Within DFT-r2SCAN, the 119Sn Mössbauer spectrum of monoclinic Y-Co-Sn compound Y2Co2Sn in #15 is found to have a Sn Mössbauer isomer shift with respect to CaSnO3 or SnO2 of 1.63 mm/s, a quadrupolar splitting for Sn of 0.49 mm/s, a tin electric field gradient (Vzz) of -5.87 ×10²¹ V/m² and a quadrupole asymmetry parameter for tin of 0.06.
Within r2SCAN+rVV10, the 119Sn Mössbauer spectrum of tetragonal rubidium lithium tin antimonide RbLiSnSb2 in #119 is found to have a Sn Mössbauer isomer shift with respect to CaSnO3 or SnO2 of 1.91 mm/s, a quadrupolar splitting for Sn of -0.09 mm/s, a tin electric field gradient (Vzz) of 1.07 ×10²¹ V/m² and a quadrupole asymmetry parameter for tin of 0.00.